Formula, Space group, Case, Functional, Remark, Result
isokite (CaMg(PO4)F), -, -, HSE06, -, calculated energy gap 7.69 eV
Ni6GaAs5, Pmmn, -, r2SCAN+rVV10, -, V/N 13.8 Å³ per atom
β-Mg2V2O7(001)/β-Lu2Si2O7(110) heterointerface, -, -, r2SCAN+rVV10 with HSE06 band edges, -, valence band discontinuity ΔEv (positive if higher in Mg2V2O7) 0.24 eV; conduction band discontinuity ΔEc (positive if higher in Mg2V2O7) -2.26 eV
NaAg2ICl6, P1, -, r2SCAN+rVV10, -, calculated smallest same-k valence-to-conduction gap with SOC 1.11 eV
fcc Cu(100)/α-CdP2(100), -, -, r2SCAN+rVV10, this method failed a lab check: work of separation, W_sep 1.54 J/m²
NiRu2, Cmcm, -, r2SCAN, -, heat of formation 0.07 eV atom⁻¹
LaAs3O9, Cmcm, -, r2SCAN, -, me* 0.42 m_0
ZnBe2S3, Fdd2, "Al replacing Be (AlBe), site 8a at 0 0 0.5, in the growth that favours it most", r2SCAN with HSE06 band edges, further charges may be stable, midgap formation energy -0.01 eV